| compound | space group | method | result |
|---|---|---|---|
| Be2Sn2P2BiSb | P1 | r²SCAN | volume of the conventional unit cell 193.4 Å³; number of formula units Z 1 |
| LiCoMnO4 | P4122 | r²SCAN+U | unit cell volume 259.6 Å³; number of atoms in the cell 28 |
| CsPH2 | Imm2 | HSE | unit cell volume (8 atoms) 218.4 Å³ |
| tetragonal In3Ga2Al2N7 | No. 119 | GGA-PBEsol | volume of the unit cell 356.1 Å³; number of atoms in the cell 28 |
| rhombohedral TiRuO3 | No. 166 | GGA-PBEsol | unit cell volume (hexagonal axes) 158.6 Å³; number of formula units Z 3; volume per atom 10.57 Å³ |
| SrCa2LaIr | P4/mmm | r²SCAN | unit cell volume (5 atoms) 185.1 Å³ |
| hexagonal yttrium sulfofluoride | - | r²SCAN | cell volume (Z = 4) 237.1 Å³ |
| tetragonal MgAl2S2Se2 | No. 109 | GGA-PBEsol | volume of the unit cell (28 atoms) 569.5 Å³; volume per atom 20.34 Å³ |
| cubic PuZn2 | No. 227 | DFT-LDA | conventional cell volume (Z = 8) 407.8 Å³ |
| HgCd4STe4 | R3m | MACE-MPA-0 (machine-learned potential) | conventional cell volume (hexagonal axes) 1041 Å³; number of formula units Z 3 |
| tetragonal Ba2ZrNbO6 | No. 123 | AM05 | conventional cell volume (10 atoms) 142.4 Å³ |
| LaTiO3 | P3m1 | GGA-PBEsol | cell volume V (5 atoms) 64.23 Å³; volume per atom 12.85 Å³ |
| CdO | Fm-3m | CHGNet 0.3.0 (machine-learned potential) | volume of the unit cell (Z = 4) 109.2 Å³ |
| monoclinic InGa(PO4)2 | No. 12 | r²SCAN | volume of the conventional unit cell (24 atoms) 268.1 Å³ |
| LiNbO3-type nickel titanium trioxide | - | r²SCAN+U | unit cell volume (hexagonal axes) 303.3 Å³; number of atoms in the cell 30; volume per atom 10.11 Å³ |
| rock salt silver monochloride | - | GGA-PBE | unit cell volume (Z = 4) 178.9 Å³ |
| Rb2LiCoCl6 | P-3m1 | r²SCAN+rVV10 | conventional cell volume 235.9 Å³; number of atoms in the cell 10 |
| tetragonal BaPdIn6 | No. 123 | r²SCAN | unit cell volume 212.7 Å³; number of formula units Z 1 |
| NdMgPO | R-3m | MACE-MPA-0 (machine-learned potential) | cell volume V (hexagonal axes) 452.2 Å³; number of atoms in the cell 24 |
| orthorhombic Li2CaTiO4 | No. 31 | r²SCAN | volume of the unit cell (Z = 2) 188.8 Å³; volume per atom 11.80 Å³ |
| 3R-MoSSe | No. 160 | PBE+D3(BJ) | unit cell volume (hexagonal axes) 164.6 Å³; number of formula units Z 3; volume per atom 18.29 Å³ |
| NaAlSi | P63/mmc | vdW-DF3-opt2 | cell volume 138.4 Å³; number of atoms in the cell 6 |
| rhombohedral Sr4GeSeTe4 | No. 160 | GGA-PBEsol | conventional cell volume (hexagonal axes) 988.2 Å³; number of atoms in the cell 30 |
| cubic ZnBe3Te4 | No. 215 | r²SCAN | cell volume (8 atoms) 192.8 Å³ |